DFT results

Within HSE06, a Cr atom occupying a Zr lattice site (CrZr) in CsKZrS3 (space group C2/c) is found to have a (0/2+) defect level above the top of the valence band of 0.65 eV, a (0/2+) defect level below the bottom of the conduction band of 2.34 eV, a (-/0) defect level above the top of the valence band of 1.49 eV, a (-/0) defect level below the bottom of the conduction band of 1.51 eV, a (2-/-) defect level above the top of the valence band of 2.61 eV and a (2-/-) defect level below the bottom of the conduction band of 0.39 eV.

Within r²SCAN+rVV10, a neutral Te vacancy in In3Te4 (space group R-3m) (site 6c at 0 0 0.13, Te-rich) is found to have an energy of formation with atoms fixed at their unrelaxed positions of 1.91 eV.

Within r²SCAN+rVV10, P63/mmc LiO(10-10) on P4mm PbTiO3(210) is found to have a shortest distance across the interface of 1.75 Å and an interface dipole of -2.23 eV.

Fr3OI (space group P6_3/mmc) was studied in r²SCAN+rVV10 shifted to the HSE06 gap, where its refractive index perpendicular to the c axis at 589 nm equals 1.99 and its refractive index n_c at 589 nm equals 2.02.

Within HSE06, AlTeS (space group Cmcm) (at a pressure of 4.5 GPa) is found to have a mean density of states in a window of roughly ±0.2 eV centred on E_F of 0.028 states/eV per atom.

GaAlS3 (space group P2_1/m) was studied in r²SCAN+rVV10 shifted to the HSE06 gap, where its index of refraction at 589 nm for light polarized 5° from the c-axis equals 2.38, its b-axis refractive index at 589 nm equals 2.46 and its n (λ = 589 nm, E nearly ⊥ bc) equals 2.47.

CdInBiTe (space group R3m) was studied in SevenNet-0+D3(BJ) (machine-learned potential), where its cell volume per atom equals 36.7 Å³ per atom.

Within r²SCAN with HSE06 band edges, Cl on O's site in KPO3 (space group P21/c) (site 4e at 0.27 0.55 0.03) is found to have a ZPL for capture of a valence-band hole (initial charge state -1) of 3.77 eV, an E_rel (h⁺ capture at q = -1) of 1.68 eV, an average phonon energy for hole capture in charge state -1 of 57 meV, a classical hole capture barrier from the configuration coordinate diagram (initial charge -1) of 0.65 eV, a PL peak position for radiative hole capture by the -1 charge state of 2.09 eV and a PL FWHM (300 K, hole capture, initial charge -1) of 0.81 eV.